Calculated properties

At the r²SCAN+rVV10 level, Nb3Se4S2 [P3m1] shows a unit cell volume (Z = 1) of 199.8 Å³.